Computed values

r2SCANh run on vysotskite (PdS) [P4_2/m, tetragonal] finished: volume of the conventional unit cell (16 atoms) = 276.2 Å³, volume per atom = 17.26 Å³
r2SCAN0 run on B20 CrSi finished: conventional cell volume = 101.5 Å³, number of formula units Z = 4, volume per atom = 12.69 Å³
r2SCAN+rVV10 run on LaY5Sb6 [C2/m, monoclinic] finished: unit cell volume (Z = 2) = 730.3 Å³
HSE06+D3 run on SrBi2O4 [C2/m, monoclinic] finished: volume of the unit cell = 529.9 Å³, number of atoms in the cell = 28, volume per atom = 18.93 Å³
DFT-PBE run on Ni2GeSi [Pmn2_1, orthorhombic] finished: unit cell volume = 103.8 Å³, number of formula units Z = 2, volume per atom = 12.97 Å³
DFT-r2SCAN run on ScHfSb [I4/mmm, tetragonal] finished: cell volume V = 272.3 Å³, number of formula units Z = 4, volume per atom = 22.69 Å³
DFT-r2SCAN run on SrLaAg2Sb2 [P-3m1] finished: unit cell volume = 167.7 Å³, number of atoms in the cell = 6
DFT-PBEsol run on InGaAlAs3 [P3m1, trigonal] finished: unit cell volume (Z = 1) = 147.4 Å³
DFT-r2SCAN run on Pd3Bi2S2 [I2_13, cubic] finished: cell volume V = 590.2 Å³, number of atoms in the cell = 28
rVV10 run on C6H6BIO2 [P-1, triclinic] finished: cell volume (Z = 2) = 373.5 Å³
DFT-PBEsol run on SrLaAuSTe2 [Cmcm, orthorhombic] finished: volume of the conventional unit cell (Z = 4) = 669.8 Å³, volume per atom = 27.91 Å³
HSEsol run on Ba4Pt4In2SnPbGe8 [I4mm, tetragonal] finished: unit cell volume = 913.6 Å³, number of formula units Z = 2, volume per atom = 22.84 Å³
DFT-PBEsol run on ordered CdS0.6Se0.4 [R-3m, rhombohedral] finished: volume of the conventional unit cell (hexagonal axes) = 623.2 Å³, number of atoms in the cell = 30, volume per atom = 20.77 Å³
DFT (LDA) run on H [P6_3/mmc, hexagonal] finished: unit-cell volume (4 atoms) = 27.72 Å³
DFT-r2SCAN run on LaMg4Al2 [Cmmm, orthorhombic] finished: unit-cell volume = 332.5 Å³, number of atoms in the cell = 14, volume per atom = 23.75 Å³
MACE-MPA-0 (machine-learned potential) run on Ge2HfTiO6 [P4/mmm, tetragonal] finished: unit cell volume = 129.5 Å³, number of formula units Z = 1
HSE12 run on Sc3CP [Cmcm] finished: volume of the conventional unit cell = 330.5 Å³, number of atoms in the cell = 20, volume per atom = 16.53 Å³
DFT-r2SCAN run on Cs2SnF4I2 [I4/mmm] finished: unit cell volume = 534.4 Å³, number of atoms in the cell = 18, volume per atom = 29.69 Å³
DFT-PBEsol run on Ti2Ni6B [Fm-3m, cubic] finished: conventional cell volume (36 atoms) = 395.8 Å³
DFT-PBEsol run on CoAg2Cu3Sn6 [P3m1, trigonal] finished: cell volume V = 230.5 Å³, number of atoms in the cell = 12
PET-OMAD-S (machine-learned potential) run on Si2CGe [R3m, rhombohedral] finished: unit cell volume (hexagonal axes) = 180.3 Å³, number of formula units Z = 3
DFT-HSE06 run on B1 NbC finished: conventional cell volume (8 atoms) = 88.28 Å³
DFT-r2SCAN run on Li3LaAs2 [Pmn2_1, orthorhombic] finished: unit cell volume = 245.8 Å³, number of atoms in the cell = 12
r2SCANh run on La11ScIn8Ga12O48 [C2] finished: unit-cell volume (160 atoms) = 2142 Å³